compound; space group; theory; result
Cu3SnBr2F6; C2/m; r2SCAN+U; "ΔE_hull 77 meV atom⁻¹; density of states at the Fermi level 0.18 per eV per atom; Sommerfeld constant without mass enhancement 5.2 mJ/(mol K²); ρ 4.19 g/cm^3; formation enthalpy with spin-orbit coupling -1.699 eV per atom"
La5Zn4In; P4/mmm; r2SCAN meta-GGA; "ΔE_hull 12 meV atom⁻¹; cohesive energy E_c 3.18 eV per atom; density of states at the Fermi level 0.90 per eV per atom; Sommerfeld constant without mass enhancement 21.3 mJ/(mol K²); ρ 6.51 g/cm^3"
Sc6Mn2Zn; Immm; r2SCAN meta-GGA; "ΔE_hull 77 meV atom⁻¹; cohesive energy E_c 3.63 eV per atom; density of states at the Fermi level 0.91 per eV per atom; Sommerfeld constant without mass enhancement 19.26 mJ/(mol K²); ρ 3.91 g/cm^3"
NbPd4Au; C2/m, #12; r2SCAN meta-GGA; "ΔE_hull 83 meV atom⁻¹; cohesive energy E_c 4.64 eV per atom; density of states at the Fermi level 0.77 per eV per atom; Sommerfeld constant without mass enhancement 10.92 mJ/(mol K²); ρ 12.7 g/cm^3; formation enthalpy with spin-orbit coupling -0.275 eV per atom"